First-principles data

- RuMnP (space group P-62m, hexagonal): HSE12s (remark: not the ground state) volume of the unit cell (9 atoms) 122.3 Å³, volume per atom 13.58 Å³
- ScSb (space group P63/mmc, hexagonal): r²SCAN unit-cell volume 205.7 Å³, number of atoms in the cell 8, volume per atom 25.71 Å³
- ZnCa2AsN (space group P21/m, monoclinic): r²SCAN+rVV10 cell volume V 193.2 Å³, number of formula units Z 2
- rock-salt SrO (space group Fm-3m): r²SCAN unit cell volume (Z = 4) 138.1 Å³, volume per atom 17.27 Å³
- Ti5Se3S (space group Cm, monoclinic): r²SCAN conventional cell volume 319.9 Å³, number of atoms in the cell 18
- tetragonal PtS: DFT-LDA cell volume 72.03 Å³, number of atoms in the cell 4, volume per atom 18.01 Å³
- Ru3Ge (space group P21, monoclinic): r²SCAN unit cell volume (80 atoms) 1114 Å³
- ZrSiSb (space group Pnma, orthorhombic): r²SCAN unit cell volume 247.1 Å³, number of atoms in the cell 12